Task: estimate the HSE06 result for VO(OH) in Pnma.
Answer: calculated band gap 2.4 eV

Task: estimate the r2SCAN result for Au3HSe2O8 in P-1.
Answer: calculated band gap 1.0 eV

Q: What does B3LYP give for Cd2BO3F in R-3c?
A: The calculated band gap is 3.9 eV.

Q: What does G0W0 with spin-orbit coupling give for SrIn2AsP in P21/m?
A: The calculated band gap is 0.9 eV.